Q: What does MACE-MPA-0+D3(BJ) (machine-learned potential) give for As4SOSe4 [Cm]?
A: The unit-cell volume is 470.9 Å³ and the number of atoms in the cell is 20.

Q: What does PBEsol give for YLa3S6 [P3m1, trigonal]?
A: The volume of the conventional unit cell is 247.7 Å³, the number of formula units Z is 1 and the volume per atom is 24.77 Å³.

Task: estimate the revTPSS result for Al4GaRhSc [P4/mmm, tetragonal].
Answer: unit-cell volume 116.3 Å³, number of formula units Z 1 and volume per atom 16.62 Å³

Task: estimate the rVV10 result for CdSn2I6 [C2/m].
Answer: volume of the conventional unit cell 717.9 Å³ and number of atoms in the cell 18

Q: What does PBE give for Ni3Pt2 [I4/mmm, tetragonal]?
A: The unit cell volume is 129.1 Å³ and the number of atoms in the cell is 10.

Q: What does SevenNet-l3i5 (machine-learned potential) give for InGaAsSb [P3m1, trigonal]?
A: The unit cell volume is 118.7 Å³ and the number of formula units Z is 1.

Q: What does vdW-DF-cx give for Tl3LiO2 [C2/m, monoclinic]?
A: The unit-cell volume is 467.5 Å³ and the number of formula units Z is 4.

Q: What does LDA give for zinc-blende MgSe [F-43m]?
A: The cell volume (8 atoms) is 202.7 Å³ and the volume per atom is 25.34 Å³.

Q: What does r2SCAN+rVV10 give for SnCd2GeP4 [I-4, tetragonal]?
A: The volume of the unit cell is 379.2 Å³ and the number of formula units Z is 2.

Q: What does optB86b-vdW give for CoKF3 [P4/mmm, tetragonal]?
A: The cell volume is 66.29 Å³ and the number of atoms in the cell is 5.

Task: estimate the PET-OMat-S (machine-learned potential) result for Zr2VRh [P4/mmm].
Answer: volume of the unit cell 72.71 Å³ and number of formula units Z 1

Task: estimate the r2SCAN+rVV10 result for Zn3Sn2CuO6 [P4mm, tetragonal].
Answer: volume of the unit cell 174.4 Å³, number of formula units Z 1 and volume per atom 14.53 Å³

Task: estimate the rVV10 result for TaSi2C3 [P3m1, trigonal].
Answer: conventional cell volume (Z = 1) 67.76 Å³

Task: estimate the HSE06+D3(BJ) result for AsBi2P3 [Cm, monoclinic].
Answer: conventional cell volume 283.9 Å³ and number of formula units Z 2

Q: What does PET-OMAD-S (machine-learned potential) give for W3Hf [P4/mmm, tetragonal]?
A: The cell volume is 66.34 Å³ and the number of formula units Z is 1.

Q: What does r2SCAN give for Zn2MoO5 [C2/c]?
A: The volume of the unit cell (Z = 8) is 942.1 Å³ and the volume per atom is 14.72 Å³.

Q: What does PET-OMat-S (machine-learned potential) give for ordered PtGe0.5Si0.5 [P21/m, monoclinic]?
A: The volume of the conventional unit cell is 128.8 Å³ and the number of atoms in the cell is 8.

Task: estimate the PBEsol result for Pt2Si [Fm-3m, cubic].
Answer: conventional cell volume (Z = 4) 182.4 Å³

Task: estimate the r2SCAN result for CuMgAuO4 [Imma].
Answer: unit cell volume 373.2 Å³ and number of formula units Z 4

Q: What does r2SCAN give for Al4MgGd [F-43m, cubic]?
A: The volume of the unit cell is 470.2 Å³ and the number of atoms in the cell is 24.

Q: What does r2SCAN give for Al3Ru4Ta [P4/mmm, tetragonal]?
A: The unit cell volume is 111.1 Å³ and the number of atoms in the cell is 8.

Q: What does r2SCAN give for Pt15MoB16 [Cm, monoclinic]?
A: The unit-cell volume (64 atoms) is 740.5 Å³.

Q: What does PET-MAD-S 1.6 (machine-learned potential) give for chalcopyrite ZnGeAs2 [I-42d, tetragonal]?
A: The volume of the unit cell is 361.7 Å³, the number of atoms in the cell is 16 and the volume per atom is 22.61 Å³.

Q: What does HSE06 give for Ba4Hf3TiO11 [P4mm]?
A: The volume of the unit cell is 283.5 Å³ and the number of formula units Z is 1.